Calculated properties

When YbBi2 (space group Cmcm) is calculated with r2SCAN+rVV10, the R at λ = 450 nm is 54 %, the R at λ = 550 nm is 59 %, the R at λ = 633 nm is 63 % and the R at λ = 650 nm is 64 %. When YNiRhGe2 (space group P4/nmm) is calculated with DFT (r2SCAN), the R at λ = 450 nm is 47 %, the R at λ = 550 nm is 49 %, the R at λ = 633 nm is 50 % and the R at λ = 650 nm is 53 %. When CaPdSn2 (space group Cmcm) is calculated with DFT (r2SCAN), the R at λ = 450 nm is 52 %, the R at λ = 550 nm is 51 %, the R at λ = 633 nm is 50 % and the R at λ = 650 nm is 50 %. When Pd7GeP2 (space group I4/mmm) is calculated with DFT (r2SCAN), the R at λ = 450 nm is 48 %, the R at λ = 550 nm is 58 %, the R at λ = 633 nm is 60 % and the R at λ = 650 nm is 61 %. We ran r2SCAN+rVV10 on ZnGa3Sb4 (space group I-42m) and found that its R at λ = 450 nm is 36 %, its R at λ = 550 nm is 35 %, its R at λ = 633 nm is 34 % and its R at λ = 650 nm is 32 %. When YNi4Ge (space group Cmmm) is calculated with DFT (r2SCAN), the R at λ = 450 nm is 51 %, the R at λ = 550 nm is 60 %, the R at λ = 633 nm is 63 % and the R at λ = 650 nm is 63 %. We ran DFT (r2SCAN) on Eu2Ta2O7 (space group Cmcm) and found that its R at λ = 450 nm is 12 %, its R at λ = 550 nm is 12 %, its R at λ = 633 nm is 12 % and its R at λ = 650 nm is 12 %. When Ca4ZnGa2 (space group R-3m) is calculated with DFT (r2SCAN), the R at λ = 450 nm is 53 %, the R at λ = 550 nm is 50 %, the R at λ = 633 nm is 47 % and the R at λ = 650 nm is 50 %. When Ca12PdZn6 (space group Im-3) is calculated with DFT (r2SCAN), the R at λ = 450 nm is 65 %, the R at λ = 550 nm is 68 %, the R at λ = 633 nm is 72 % and the R at λ = 650 nm is 73 %. We ran DFT (r2SCAN) on NbRu4Ga3 (space group Pmmm) and found that its R at λ = 450 nm is 53 %, its R at λ = 550 nm is 51 %, its R at λ = 633 nm is 49 % and its R at λ = 650 nm is 49 %. When ordered Zr0.75Ti0.25Sb0.5P0.5 (space group P3m1) is calculated with DFT (r2SCAN), the R at λ = 450 nm is 46 %, the R at λ = 550 nm is 47 %, the R at λ = 633 nm is 47 % and the R at λ = 650 nm is 47 %. We ran DFT (r2SCAN) on Hf3AuC2 (space group P6_3/mmc) and found that its R at λ = 450 nm is 37 %, its R at λ = 550 nm is 52 %, its R at λ = 633 nm is 55 % and its R at λ = 650 nm is 54 %.